Simulation summary

## NaFeCrO5 [C2/c, No. 15]
DFT-r2SCAN results
maximum on-site magnetic moment: 3.48 μB
magnetisation μ0M: 0.00 T
energy gain of the FM state over the most stable alternative spin configuration: -284 meV per magnetic atom

## Cs2MnTeO6 [Imm2, No. 44]
r2SCAN+U results
maximum on-site magnetic moment: 2.54 μB
magnetisation μ0M: 0.00 T
energy gain of the FM state over the most stable alternative spin configuration: -106 meV per magnetic atom

## Ni2AlSbO6 [R3, No. 146]
r2SCAN+U results
maximum on-site magnetic moment: 1.68 μB
magnetisation μ0M: 0.00 T
energy gain of the FM state over the most stable alternative spin configuration: -4 meV per magnetic atom

## Fe2Sb2O7 [Fd-3m, No. 227]
r2SCAN+U results
maximum on-site magnetic moment: 3.55 μB
magnetisation μ0M: 0.00 T
energy gain of the FM state over the most stable alternative spin configuration: -6 meV per magnetic atom